DFT results

LaNiSn (Pnma) by r²SCAN -> La 5d partial density of states at the Fermi level per eV per La atom 0.57, La 4f partial density of states at the Fermi level per eV per La atom 0.083, Ni 3d partial density of states at the Fermi level per eV per Ni atom 0.69, Sn 5s partial density of states at the Fermi level per eV per Sn atom 0.024, Sn 5p partial density of states at the Fermi level per eV per Sn atom 0.55
YCu$_{9}$Sn$_{2}$ (P4/mbm) by r²SCAN -> Y 4d partial density of states at the Fermi level per eV per Y atom 0.47, Cu 3d partial density of states at the Fermi level per eV per Cu atom 0.065, Sn 5s partial density of states at the Fermi level per eV per Sn atom 0.025, Sn 5p partial density of states at the Fermi level per eV per Sn atom 0.27